HSE06 with spin-orbit coupling where it matters, averaged at 300 K, over all directions gives As2CaZn2 (space group P-3m1, trigonal) a direction-averaged hole mass from HSE06 of 0.34 m_e.